Computed values

[HSE06, on the structure from r2SCAN+U] FeV₂O₆ in C2/m: ion-clamped dielectric constant from the HSE06 hybrid functional = 5.08
[r²SCAN] Sr₂PdSi₃ in P6/mmm: worst-axis resistivity scaling figure of merit ρ0 × λ = 35.3 ×10⁻¹⁶ Ω m²
[r2SCAN+U] SrFe₂SiO₅ in P2₁2₁2₁: net magnetic moment μ = 0.0 μB/atom
[SevenNet-l3i5+D3(BJ) (machine-learned potential)] Sc₂CF₂ in R3̄m, two-dimensional crystal, 1 ML: cleaving energy = 0.6 J/m^2
[r²SCAN] Au₂SnBi in Pmmn: lattice parameter a = 4.402 angstrom, lattice constant b = 5.596 angstrom, cell parameter along the c axis = 7.898 angstrom, density ρ = 12.32 g/cm³, avg. NN distance rNN = 2.862 angstrom, shortest interatomic distance = 2.793 angstrom
[r²SCAN] Y₆PoO₁₂ in R3̄: splitting of the top two valence bands = 0.00 eV
[r²SCAN] Ba2Ir3CuSb4 in P-4m2: Drude plasma frequency = 3.94 eV, root-mean-square Fermi velocity = 5.29 ×10⁵ m/s, ρ·λ = 17.3 ×10⁻¹⁶ Ω m², smallest intraband plasma frequency = 2.78 eV, maximum plasma energy ħω_p = 4.40 eV, product of bulk resistivity and mean free path (ρ0λ) along the optimal axis = 13.7 ×10⁻¹⁶ Ω m²
[r2SCAN with HSE06 band edges] Sr₃Ga₃SbSi₂O₁₄ in P321, lithium dopant on a strontium site, at the allowed chemical potentials that minimize its formation energy (remark: further charges may be stable): formation energy with the Fermi level at midgap = 1.21 eV
[HSE] β-Ga2O3 in C2/m, C on O's site next to Ca on Ga's site (remark: the host may rearrange around C_O–Ca_Ga(+3); C_O–Ca_Ga(+3) may not be converged; shallow levels aren't counted): maximum stable charge = 3 e
[r2SCAN+rVV10] CsRb₂As in P6₃/mmc: E_above_hull = 40 meV/atom, cohesion energy = 1.78 eV per atom, density ρ = 3.57 g/cm³
[r²SCAN] La₃Ni₃Al in Cmcm: ε2^inter(3 eV) = 13, ε2^inter(5 eV) = 5.1
[HSE] Ni6CoSi7 in P4/mmm, -1.5% biaxial strain in the (100) plane, other dimensions held: theoretical E_gap = 0.0 eV
[r²SCAN] NaBaIrH₆ in F4̄3m: avg. Bader charge (Na) = 0.87 e, avg. Bader charge (Ba) = 1.49 e, avg. Bader charge (Ir) = 0.02 e, avg. Bader charge (H) = -0.40 e
[HSE06 + SOC] GaAl₃Sb₄ in P4̄3m, CB electrons: Seebeck coefficient at 900 K and a carrier concentration of 1e+18 cm⁻³ = -420 uV/K, Seebeck coefficient at 900 K and a carrier concentration of 1e+19 cm⁻³ = -243 uV/K, Seebeck coefficient at 900 K and a carrier concentration of 1e+20 cm⁻³ = -135 uV/K
[r²SCAN] Na₂LiBO₃ in C2: E_above_hull = 30 meV/atom, cohesion energy = 4.85 eV per atom, density ρ = 2.50 g/cm³
[HSE] bixbyite indium oxide, carbon–molybdenum complex (C(O)–Mo(In)) (remark: the host may rearrange around C_O–Mo_In(+8); C_O–Mo_In(+8) may not be converged; a level of C_O–Mo_In may be missing): total magnetisation (charge state +8) = 1 Bohr magnetons
[r²SCAN] ScNi4In in Cmmm (remark: without LO-TO splitting): highest Γ-point phonon frequency = 347 1/cm
[r²SCAN] Sc₂ZrRu in Imm2 (remark: metallic, and in good metals electrons carry most of the heat): bulk-to-shear modulus ratio = 1.69, longitudinal elastic wave velocity (vl) = 5.36 km/s, transverse speed of sound = 3.08 km/s, vm = 3.42 km/s, characteristic Debye temperature Θ = 373 K, minimum lattice contribution to the thermal conductivity = 0.86 W/mK
[r2SCAN+rVV10 shifted to the HSE06 gap] CdAl₂Br₆Cl₂ in P3̄: ordinary-ray index of refraction at a wavelength of 589 nm = 1.83, n (E ∥ c, λ = 589 nm) = 1.80
[r²SCAN] TbCuS₂ in P2₁/c: density ρ = 6.38 g/cm³, signed distance to the hull of all other phases (positive above) = -20 meV/atom
[r2SCAN+U] SrMn₂(PO₄)₂ in R3̄ (remark: without LO-TO splitting): highest Γ-point phonon frequency = 1180 1/cm
[r²SCAN] LiHfPdIn in F4̄3m: V/N = 17 Å^3/atom
[r2SCAN+rVV10] glassy Si-Al-O-N (cation ratio Si:Al = 86:14, N/(N+O) = 0.81) (remark: a learned potential made the glass): density ρ = 2.994 g/cm³, E-modulus = 215.435 GPa, average cation CN = 4.047, bond length averaged over all bonds = 1.744 angstrom, energy of formation from the elements = -1.416 eV per atom
[r²SCAN] Lu₃TaO₇ in P1̄: electron m* at 8° relative to [011] = 1.1 m_e, electron m* at 17° relative to [011̄] = 2.5 m_e